Calculated properties

formula; symmetry; functional; bare conduction-electron plasma energy Ep [eV]; energy of the lowest plasmon mode [eV]; plasmonic quality factor −ε1/ε2 at 633 nm; percentage of solar radiation absorbed by an opaque slab [%]; T_lum (film thickness 10 nm) [%]; energy width ΔE of the hyperbolic window [eV]
Fe4Ga; I4/m; DFT-r2SCAN; 6.27; 18.50; 0.17; 36; 26; 0.00